Computed values

With r2SCAN, we obtain for AlEr2La [P4/mmm] (remark: another spin order may be lower) a total magnetic moment per formula unit of 5.61 μB. Calculations on Pa2NHSe2 [Ibam] with r2SCAN yield a total magnetic moment per formula unit of 1.96 μB. Calculations on Ti2CoIn [C2/m] with r2SCAN yield a total magnetic moment per formula unit of 0.00 μB. With r2SCAN, we obtain for RhCr2Te4 [Fdd2] a total magnetic moment per formula unit of 7.0 μB. Calculations on GeAs2Te4 [R3m] with rev-vdW-DF2 yield a total magnetic moment per formula unit of 0.00 μB. With r²SCAN+rVV10, we obtain for MgAl(HAsO4)(AsO4)·2H2O [P2_1] a total magnetic moment per formula unit of 0.00 μB. With rev-vdW-DF2, we obtain for Pr2CF2 [P-3m1] (remark: 4f moments left out) a total magnetic moment per formula unit of 0.00 μB. Calculations on GdKTe4 [P4/nbm] with HSE06 (remark: other calculations of this phase find no net moment) yield a total magnetic moment per formula unit of 7.00 μB.